DFT results

Within PET-OMat-S (machine-learned potential), ordered Al<sub>0.5</sub>In<sub>0.5</sub>P [Pmn2<sub>1</sub>, orthorhombic] is found to have a cell volume V (8 atoms) of 187.4 Å³ and a volume per atom of 23.42 Å³.
Within PET-OMAD-S (machine-learned potential), BeS (beryllium sulfide) [P4<sub>2</sub>/mnm, tetragonal] is found to have a unit cell volume (Z = 4) of 118.7 Å³.
Within PBEsol+U+D3, AuAlO2 [R-3m] is found to have a conventional cell volume (hexagonal axes, Z = 3) of 131.9 Å³.
SnAuNi<sub>2</sub> [P4/mmm, tetragonal] was studied in DFT (PBE), where its unit cell volume equals 59.82 Å³, its number of formula units Z equals 1 and its volume per atom equals 14.96 Å³.
GeCN<sub>2</sub> [R-3m, rhombohedral] was studied in r²SCAN+D4, where its unit cell volume (hexagonal axes) equals 158.0 Å³ and its number of atoms in the cell equals 12.
AlGaCu<sub>2</sub>S<sub>4</sub> [I-4, tetragonal] was studied in r2SCAN meta-GGA, where its unit cell volume (16 atoms) equals 295.5 Å³.
Within GFN1-xTB (tight binding), Ge<sub>3</sub>C [R-3m, rhombohedral] is found to have a volume of the unit cell (hexagonal axes) of 445.9 Å³ and a number of atoms in the cell of 24.
Within r2SCAN meta-GGA, Zn<sub>2</sub>Ag<sub>2</sub>TeO<sub>6</sub> [C2/m, monoclinic] is found to have a cell volume (Z = 2) of 306.2 Å³ and a volume per atom of 13.92 Å³.
PdVSi<sub>2</sub> [P4/mmm, tetragonal] was studied in PET-OMAD-S (machine-learned potential), where its unit cell volume (4 atoms) equals 52.29 Å³ and its volume per atom equals 13.07 Å³.
Within r²SCAN+rVV10, lizardite-1T (Mg<sub>3</sub>Si<sub>2</sub>O<sub>9</sub>H<sub>4</sub>) is found to have a volume of the unit cell of 175.7 Å³ and a number of formula units Z of 1.
Within DFT (PBE), Th<sub>2</sub>Se<sub>5</sub> [Pbcn, orthorhombic] is found to have a unit cell volume of 692.7 Å³ and a number of atoms in the cell of 28.
RhNb [Pmma, orthorhombic] was studied in r2SCAN meta-GGA, where its conventional cell volume (4 atoms) equals 62.91 Å³.
AlNi<sub>4</sub>Si [P-6m2, hexagonal] was studied in r2SCAN meta-GGA, where its volume of the unit cell equals 65.58 Å³ and its number of formula units Z equals 1.
W3GeO8 [Pmmm] was studied in PET-MAD-S 1.6 (machine-learned potential), where its volume of the unit cell equals 128.3 Å³ and its number of formula units Z equals 1.
Within r2SCAN meta-GGA, TbCuSn2 [P4/nmm] is found to have a unit cell volume of 179.0 Å³ and a number of formula units Z of 2.
ZrMg<sub>2</sub>GeO<sub>6</sub> [R3, rhombohedral] was studied in MACE-MPA-0 (machine-learned potential), where its volume of the conventional unit cell (hexagonal axes, Z = 3) equals 329.9 Å³.
Within r2SCAN meta-GGA, RuIrF6 [R-3] is found to have a volume of the unit cell (hexagonal axes, 24 atoms) of 292.3 Å³ and a volume per atom of 12.18 Å³.
ZrHf<sub>4</sub>S<sub>10</sub> [C2/m, monoclinic] was studied in DFT (PBEsol), where its cell volume V equals 544.5 Å³ and its number of formula units Z equals 2.
Within r²SCAN+SOC, Ca<sub>4</sub>N<sub>2</sub>BrI [R-3m, rhombohedral] is found to have a unit-cell volume (hexagonal axes) of 517.4 Å³ and a number of formula units Z of 3.
Within r²SCAN+U, tetragonal LiMnO2 [I41/amd] is found to have a volume of the unit cell of 295.7 Å³, a number of atoms in the cell of 32 and a volume per atom of 9.240 Å³.
La<sub>2</sub>AsTe [R-3m, rhombohedral] was studied in DFT (PBEsol), where its volume of the conventional unit cell (hexagonal axes) equals 366.4 Å³ and its number of formula units Z equals 3.
CaTl2 [P63/mmc] was studied in r2SCAN meta-GGA, where its unit cell volume equals 173.5 Å³ and its number of formula units Z equals 2.
Within vdW-DF3-opt1, AuSr<sub>2</sub>As [Fm-3m, cubic] is found to have a unit-cell volume of 425.1 Å³ and a number of formula units Z of 4.
CaCr3Co4O12 [Im-3] was studied in PBE+U, where its conventional cell volume equals 395.2 Å³ and its number of formula units Z equals 2.
AlIn<sub>4</sub>PSb<sub>4</sub> [Imm2, orthorhombic] was studied in DFT (PBEsol), where its unit cell volume (20 atoms) equals 626.2 Å³.
VTaCN [R3m, rhombohedral] was studied in DFT (PBEsol), where its volume of the unit cell (hexagonal axes) equals 118.0 Å³, its number of formula units Z equals 3 and its volume per atom equals 9.831 Å³.
Within HSE06 hybrid DFT, CuCNS [P6<sub>3</sub>mc, hexagonal] is found to have a conventional cell volume of 143.2 Å³, a number of atoms in the cell of 8 and a volume per atom of 17.91 Å³.
ZnBeO<sub>2</sub> [I-42d, tetragonal] was studied in DFT (PBEsol), where its volume of the conventional unit cell (Z = 4) equals 143.6 Å³.
Within r²SCAN+D3(BJ)-ATM, Zn<sub>3</sub>CaTe<sub>4</sub> [Pm, monoclinic] is found to have a unit cell volume of 253.3 Å³, a number of atoms in the cell of 8 and a volume per atom of 31.66 Å³.
Within PET-OMat-S (machine-learned potential), wurtzite-derived Mg<sub>2</sub>SbN<sub>3</sub> [Cmc2<sub>1</sub>, orthorhombic] is found to have a unit cell volume of 334.1 Å³ and a number of formula units Z of 4.
Within r2SCAN meta-GGA, V2RuIr5 [Amm2] is found to have a unit-cell volume (Z = 2) of 219.4 Å³.
YLi<sub>5</sub>O<sub>4</sub> [C2/m, monoclinic] was studied in r²SCANh, where its unit cell volume (Z = 2) equals 192.6 Å³.